First-principles data

compound & symmetry & theory & result \\
\hline
Pt8Mn2Hf & No. 12 & r2SCAN meta-GGA & cell volume (22 atoms) 340.8 Å³ \\
Ni2AlSi & P21 & r2SCAN meta-GGA & cell volume 91.68 Å³; number of atoms in the cell 8; volume per atom 11.46 Å³ \\
In2PtSe4 & No. 87 & r²SCAN+rVV10 & cell volume (14 atoms) 364.0 Å³ \\
In2Nb5Ta & No. 139 & HISS & cell volume 297.7 Å³; number of atoms in the cell 16 \\
cubic TiSrO3 & No. 221 & r2SCAN meta-GGA & cell volume 59.93 Å³; number of atoms in the cell 5 \\
Nb2ThMnO8 & No. 5 & r²SCAN+U & cell volume 300.7 Å³; number of formula units Z 2 \\
Ga3P2As & P3m1 & DFT (PBEsol) & cell volume (Z = 1) 125.5 Å³ \\
InNaSe2 & No. 166 & DFT-LDA & cell volume (hexagonal axes, Z = 3) 277.4 Å³ \\
SnAgGeSe4 & No. 5 & r2SCAN meta-GGA & cell volume 417.4 Å³; number of formula units Z 2; volume per atom 29.82 Å³ \\
RuMo3 & No. 223 & r2SCAN meta-GGA & cell volume 121.8 Å³; number of atoms in the cell 8; volume per atom 15.23 Å³ \\
Rh2Co3 & R-3m & r2SCAN meta-GGA & cell volume (hexagonal axes) 185.0 Å³; number of atoms in the cell 15; volume per atom 12.33 Å³ \\
SrK3 & No. 221 & optB88-vdW & cell volume (4 atoms) 265.2 Å³ \\
MoV2SnSrO11 & No. 9 & r2SCAN meta-GGA & cell volume (Z = 4) 933.1 Å³; volume per atom 14.58 Å³ \\
HgAg2SiS2Te2 & No. 42 & DFT-LDA & cell volume 815.7 Å³; number of atoms in the cell 32 \\
cubic Bi2Pt & - & DFT (PBE) & cell volume 318.9 Å³; number of atoms in the cell 12 \\
Ta3Nb3In2 & I4mm & MACE-MPA-0 (machine-learned potential) & cell volume 303.9 Å³; number of formula units Z 2 \\